{"formula": "kesterite ZnCu2SiTe4", "case": "temperature: 600, doping: 20", "xc": "a constant relaxation time in r2SCAN", "n-type Seebeck coefficient S (CRTA, n = 10²⁰ cm⁻³, T = 600 K) [μV/K]": -137, "thermopower at 600 K for hole doping of 10²⁰ cm⁻³ within the constant scattering time approximation [μV/K]": 244}
{"formula": "SrLi4Sb2", "sg": "R-3m", "case": "temperature: 600, bands: hse06, doping: 20", "xc": "Boltzmann transport at a constant relaxation time (r2SCAN's bands fitted to HSE06's, with spin-orbit coupling)", "n-type Seebeck coefficient S (CRTA, n = 10²⁰ cm⁻³, T = 600 K) [μV/K]": -219, "n-type conductivity mass at 600 K and a doping level of 10²⁰ cm⁻³ [m₀]": 0.41, "Fermi surface complexity factor at 600 K for an electron concentration of 10²⁰ cm⁻³": 5.1, "(S²σ)_max for electron doping (CRTA, τ = 10 fs, T = 600 K) [μW/(cm K²)]": 38.4, "(S²σ)_max for electron doping along the highest-PF axis (CRTA, τ = 10 fs, T = 600 K) [μW/(cm K²)]": 55.1, "n-type power factor anisotropy at 600 K (best-axis peak over worst-axis value at the same doping)": 1.8}